First-principles data

[PBEsol, harmonic, at constant volume] Au (Fm-3m): isochoric heat capacity at T = 298 K from harmonic lattice dynamics (DFT-PBEsol) = 24.5 J/(mol K) [lab value: heat capacity 25.4 J/(mol K) (fcc)]
[DFT-r2SCAN] Au₂CuSc (#59): E_hull = 99 meV per atom, cohesive energy of the solid = 4.25 eV atom⁻¹, total DOS at the Fermi energy = 0.42 per eV per atom, unrenormalized Sommerfeld coefficient γ0 = 3.96 mJ/(mol K²), ρ_calc = 12.52 g/cm^3, E_form (SOC) = -0.576 eV atom⁻¹
[r2SCAN, quasi-harmonic to first order, at constant pressure, with the electrons' part, if any] As₃Rh₄ (#62): r2SCAN isobaric heat capacity at 300 K = 168.7 J/(mol K)
[DFT-r2SCAN] Cu2BeGeSe4 (I-42m): entropy of lattice vibrations at 50 K = 31.2 J/(mol K), entropy of lattice vibrations at 100 K = 92.0 J/(mol K), entropy of lattice vibrations at 200 K = 192.8 J/(mol K), entropy of lattice vibrations at 298 K = 263.2 J/(mol K), entropy of lattice vibrations at 600 K = 396.0 J/(mol K), entropy of lattice vibrations at 1000 K = 496.8 J/(mol K)
[PBEsol+DMFT] Al₅Rh₆Ti (#65), (010)-oriented surface, 6.3-Å-thick slab: γ = 24.78 mJ/(mol K²)
[r2SCAN+rVV10] ordered CdTe₀.₂₅Se₀.₅S₀.₂₅ (#121): entropy of lattice vibrations at 50 K = 17.2 J/(mol K), entropy of lattice vibrations at 100 K = 37.6 J/(mol K), entropy of lattice vibrations at 200 K = 66.4 J/(mol K), entropy of lattice vibrations at 298 K = 85.0 J/(mol K), entropy of lattice vibrations at 600 K = 119.2 J/(mol K), entropy of lattice vibrations at 1000 K = 144.4 J/(mol K)
[PBEsol+DMFT] CrN₂Nb₂Ta (#129): γ = 7.794 mJ/(mol K²)
[DFT-r2SCAN] AgGaInZr (#47): E_hull = 61 meV per atom, cohesive energy of the solid = 3.80 eV atom⁻¹, total DOS at the Fermi energy = 0.31 per eV per atom, unrenormalized Sommerfeld coefficient γ0 = 2.96 mJ/(mol K²), ρ_calc = 8.31 g/cm^3
[DFT-r2SCAN] AsC₂InNb₄ (#187): E_hull = 13 meV per atom, cohesive energy of the solid = 6.41 eV atom⁻¹, total DOS at the Fermi energy = 0.42 per eV per atom, unrenormalized Sommerfeld coefficient γ0 = 7.92 mJ/(mol K²), ρ_calc = 8.03 g/cm^3
[DFT-r2SCAN] Ni₄Pa₃Si₄ (#71): E_hull = 0.0 meV per atom, cohesive energy of the solid = 5.89 eV atom⁻¹, total DOS at the Fermi energy = 0.76 per eV per atom, unrenormalized Sommerfeld coefficient γ0 = 19.6 mJ/(mol K²), ρ_calc = 9.63 g/cm^3, E_form (SOC) = -0.791 eV atom⁻¹
[DFT-r2SCAN] PdZn₂ (#63): E_hull = 2 meV per atom, cohesive energy of the solid = 2.80 eV atom⁻¹, total DOS at the Fermi energy = 0.23 per eV per atom, unrenormalized Sommerfeld coefficient γ0 = 1.59 mJ/(mol K²), ρ_calc = 9.41 g/cm^3
[DFT-r2SCAN] Ti2CrB6 (P6/mmm): E_hull = 12 meV per atom, cohesive energy of the solid = 6.40 eV atom⁻¹, total DOS at the Fermi energy = 0.18 per eV per atom, unrenormalized Sommerfeld coefficient γ0 = 3.78 mJ/(mol K²), ρ_calc = 4.73 g/cm^3
[DFT-r2SCAN] Ge₂Ru₂Sr (#70): E_hull = 0.0 meV per atom, cohesive energy of the solid = 4.98 eV atom⁻¹, total DOS at the Fermi energy = 0.20 per eV per atom, unrenormalized Sommerfeld coefficient γ0 = 2.40 mJ/(mol K²), ρ_calc = 7.05 g/cm^3
[DFT-r2SCAN] antipolar orthorhombic O₂Zr: CV at 50 K = 4.8 J/(mol K), CV at 100 K = 19.2 J/(mol K), CV at 200 K = 43.5 J/(mol K), CV at 298 K = 56.4 J/(mol K), CV at 600 K = 69.3 J/(mol K), CV at 1000 K = 72.6 J/(mol K) [lab value: O2Zr (monoclinic, P21/c): heat capacity 13.43 cal/(mol K) (298 K)]
[DFT-r2SCAN] As₂CuGa₃Se₂ (#115): CV at 50 K = 60.0 J/(mol K), CV at 100 K = 124.8 J/(mol K), CV at 200 K = 173.6 J/(mol K), CV at 298 K = 187.2 J/(mol K), CV at 600 K = 196.0 J/(mol K), CV at 1000 K = 198.4 J/(mol K)
[DFT-r2SCAN] SrCa4Au2 (P21/m): E_hull = 51 meV per atom, cohesive energy of the solid = 2.93 eV atom⁻¹, total DOS at the Fermi energy = 0.83 per eV per atom, unrenormalized Sommerfeld coefficient γ0 = 13.65 mJ/(mol K²), ρ_calc = 4.66 g/cm^3, E_form (SOC) = -0.522 eV atom⁻¹
[DFT-r2SCAN] monoclinic InPO₄·2H₂O: entropy of lattice vibrations at 50 K = 12 J/(mol K), entropy of lattice vibrations at 100 K = 43 J/(mol K), entropy of lattice vibrations at 200 K = 108 J/(mol K), entropy of lattice vibrations at 298 K = 164 J/(mol K), entropy of lattice vibrations at 600 K = 300 J/(mol K), entropy of lattice vibrations at 1000 K = 422 J/(mol K)
[DFT-r2SCAN] AgCa₄Cu (#15): E_hull = 50 meV per atom, cohesive energy of the solid = 2.62 eV atom⁻¹, total DOS at the Fermi energy = 0.70 per eV per atom, unrenormalized Sommerfeld coefficient γ0 = 9.84 mJ/(mol K²), ρ_calc = 3.00 g/cm^3
[PBEsol+DMFT] Au₄Ti (#87), (101)-oriented surface, 6.7-Å-thick slab: γ = 11.410 mJ/(mol K²)
[DFT-r2SCAN] SrZnGa (C2/m): E_hull = 7 meV per atom, cohesive energy of the solid = 2.45 eV atom⁻¹, total DOS at the Fermi energy = 0.48 per eV per atom, unrenormalized Sommerfeld coefficient γ0 = 3.39 mJ/(mol K²), ρ_calc = 5.24 g/cm^3
[DFT-r2SCAN] Cu₂Nd₄O₇ (#12): entropy of lattice vibrations at 50 K = 30 J/(mol K), entropy of lattice vibrations at 100 K = 100 J/(mol K), entropy of lattice vibrations at 200 K = 231 J/(mol K), entropy of lattice vibrations at 298 K = 333 J/(mol K), entropy of lattice vibrations at 600 K = 538 J/(mol K), entropy of lattice vibrations at 1000 K = 698 J/(mol K)
[DFT-r2SCAN] Al₄Cu₂Y₃ (#12): E_hull = 40 meV per atom, cohesive energy of the solid = 4.31 eV atom⁻¹, total DOS at the Fermi energy = 0.43 per eV per atom, unrenormalized Sommerfeld coefficient γ0 = 9.00 mJ/(mol K²), ρ_calc = 4.58 g/cm^3
[r2SCAN+rVV10] La4GaSe2S (P2/m): E_hull = 44 meV per atom, cohesive energy of the solid = 5.46 eV atom⁻¹, total DOS at the Fermi energy = 0.50 per eV per atom, unrenormalized Sommerfeld coefficient γ0 = 9.44 mJ/(mol K²), ρ_calc = 5.98 g/cm^3
[a learned potential, quasi-harmonic to first order, at constant pressure, without any electrons' part, on a structure that the potential relaxed and DFT didn't] AsTe (#225): molar heat capacity Cp at 300 K using a machine-learning force field = 51.6 J/(mol K)
[DFT-r2SCAN] Ni2Al3 with Ag on 1 of 8 Ni sites: relative volume of formation = -0.770 %, enthalpy of formation = -0.556 eV/atom, energy relative to competing phases = 0.0092 eV/atom
[DFT-r2SCAN] Cu2MnSnSe2S2 (C2): CV at 50 K = 67.2 J/(mol K), CV at 100 K = 126.4 J/(mol K), CV at 200 K = 172.8 J/(mol K), CV at 298 K = 186.4 J/(mol K), CV at 600 K = 196.0 J/(mol K), CV at 1000 K = 198.4 J/(mol K)
[DFT-r2SCAN] In₅Ni₂Y (#71): E_hull = 103 meV per atom, cohesive energy of the solid = 3.45 eV atom⁻¹, total DOS at the Fermi energy = 0.35 per eV per atom, unrenormalized Sommerfeld coefficient γ0 = 6.64 mJ/(mol K²), ρ_calc = 7.82 g/cm^3
[DFT-r2SCAN] Ge₂HfZn (#129): E_hull = 6 meV per atom, cohesive energy of the solid = 4.25 eV atom⁻¹, total DOS at the Fermi energy = 0.15 per eV per atom, unrenormalized Sommerfeld coefficient γ0 = 1.44 mJ/(mol K²), ρ_calc = 9.56 g/cm^3, E_form (SOC) = -0.352 eV atom⁻¹
[DFT-r2SCAN] MgTi2Ta (P4/mmm): E_hull = 116 meV per atom, cohesive energy of the solid = 4.65 eV atom⁻¹, total DOS at the Fermi energy = 1.06 per eV per atom, unrenormalized Sommerfeld coefficient γ0 = 10.04 mJ/(mol K²), ρ_calc = 6.68 g/cm^3, E_form (SOC) = 0.110 eV atom⁻¹
[PBEsol+DMFT] FeGa₂IrLa (#119), lattice parameters set to LaFeIrSi₂ values: γ = 31.640 mJ/(mol K²)
[PET-OMAD-S (machine-learned potential)] BiOS (#139): lowest optical phonon frequency at Γ (imaginary shown as negative) = 59.55 cm-1, mean coefficient of linear thermal expansion at T = 300 K = 13.90 ×10⁻⁶ K⁻¹, α⊥c(300 K) = 15.29 ×10⁻⁶ K⁻¹, linear thermal expansion coefficient parallel to the c axis at 300 K = 11.14 ×10⁻⁶ K⁻¹, Gruneisen gamma at 300 K = 1.499, Cp at 300 K = 67.95 J/(mol K)
[DFT-r2SCAN] BMoNi (#62): E_hull = 15 meV per atom, cohesive energy of the solid = 5.90 eV atom⁻¹, total DOS at the Fermi energy = 0.59 per eV per atom, unrenormalized Sommerfeld coefficient γ0 = 4.20 mJ/(mol K²), ρ_calc = 8.98 g/cm^3